First-principles data

[r2SCAN] Sn(AsO4)(OH) (P-1): field gradient Vzz (H) = 3.55 ×10²¹ V/m², field gradient's asymmetry (H) = 0.14, quadrupole coupling size (H) = 0.245 MHz, highest NQR line (H) = 0.193 MHz, field gradient Vzz (As) = 3.72 ×10²¹ V/m², field gradient's asymmetry (As) = 0.15
[r2SCAN] La4RuAl (C2/c): field gradient Vzz (Ru) = 9.85 ×10²¹ V/m², field gradient's asymmetry (Ru) = 0.74, quadrupole coupling size (Ru) = 110 MHz, highest NQR line (Ru) = 30.2 MHz, field gradient Vzz (Al) = -1.53 ×10²¹ V/m², field gradient's asymmetry (Al) = 0.66
[r2SCAN] CoRh2Ga4 (R-3m): field gradient Vzz (Co) = -0.73 ×10²¹ V/m², field gradient's asymmetry (Co) = 0.60, quadrupole coupling size (Co) = 7.41 MHz, highest NQR line (Co) = 1.53 MHz
[r2SCAN] YScZn10 (Pmmm): field gradient Vzz (Y) = 1.95 ×10²¹ V/m², field gradient's asymmetry (Y) = 0.30, field gradient Vzz (Sc) = 1.57 ×10²¹ V/m², field gradient's asymmetry (Sc) = 0.22, quadrupole coupling size (Sc) = 8.34 MHz, highest NQR line (Sc) = 1.78 MHz